Calculated properties

Task: estimate the HSE06 result for Hf vacancy in amorphous HfO2 (remark: this method missed its lab check; a learned potential made the glass; only 2 of 6 sites gave a value).
Answer: standard deviation over sites of the vertical charge transition level above the VBM, charge -4 to -3 0.14 eV

Task: estimate the HSE06 result for Cd on Hf's site in amorphous HfAl2O5 (remark: this method missed its lab check; a learned potential made the glass; only 3 of 6 sites gave a value).
Answer: standard deviation over sites of the vertical charge transition level above the VBM, charge -2 to -1 0.16 eV

Task: estimate the HSE06 result for a molybdenum-on-aluminum substitution in a-Al–O (40 at.% Al and 60 at.% O) (remark: this method missed its lab check; a learned potential made the glass).
Answer: standard deviation over sites of the vertical charge transition level above the VBM, charge +3 to +2 0.31 eV, standard deviation over sites of the vertical charge transition level above the VBM, charge +2 to +1 0.26 eV, standard deviation over sites of the vertical charge transition level above the VBM, charge +1 to +2 0.53 eV, standard deviation over sites of the vertical charge transition level above the VBM, charge +1 to 0 0.54 eV, standard deviation over sites of the vertical charge transition level above the VBM, charge 0 to +1 0.29 eV and standard deviation over sites of the vertical charge transition level above the VBM, charge -1 to 0 0.55 eV